DFT results

Formula	Space group	Method	Remark	Result
hexagonal vanadium nickel phosphide V2Ni12P7	P-6	PBE	-	magnetic moment 0.00 μB per formula unit
hexagonal lead molybdenum fluoride Pb3Mo2F12	P-6	PBEsol	-	magnetic moment 0.00 μB per formula unit
VPtSe3Te	Pm	r2SCAN	another spin order may be lower	net moment 0.99 μB/formula unit
cubic niobium platinum germanide Nb12PtGe3	Fm-3	r2SCAN	-	net moment 0.00 μB per formula unit
orthorhombic LiMnSbO	Pmma	PBEsol	-	total spin moment 0.00 μB/formula unit
tetragonal titanium niobium rhenium carbide TiNb3Re4C2	P4mm	r2SCAN	-	net magnetic moment per formula unit 0.00 μB
monoclinic potassium calcium iridium oxide K2Ca2Ir2O9	C2	r2SCAN	-	total magnetic moment 0.00 μB/formula unit
rhombohedral intermetallic CoNi2Cu	R-3m	r2SCAN	the magnetic order is undecided	net moment 3.19 μB per formula unit
tetragonal strontium cadmium titanium nitride Sr3CdTiN4	P4/nmm	r2SCAN	-	total spin moment 0.00 μB per formula unit
tetragonal intermetallic MnCo2Ga3	P4/mmm	vdW-DF-cx	other calculations of this phase find no net moment	magnetic moment 2.37 μB/formula unit
orthorhombic intermetallic La3Ag4Zn4	Immm	r2SCAN	-	magnetic moment 0.45 μB per formula unit
rhombohedral manganese hafnium tin oxide Mn2HfSnO6	R3	LDA+U	-	magnetic moment 0.00 μB/formula unit
orthorhombic intermetallic Ti6Mn5In	Immm	r2SCAN	-	net magnetic moment 6.70 μB per formula unit
CsMnHfF7	Amm2	r²SCAN+U	-	total spin moment 0.00 μB per formula unit
Tm2Pd2In	P4/mbm	r2SCAN	4f moments left out	total spin moment per formula unit 0.00 μB
triclinic potassium indium iridium oxide K15In7Ir8O30	P-1	r2SCAN	-	total spin moment per formula unit 0.00 μB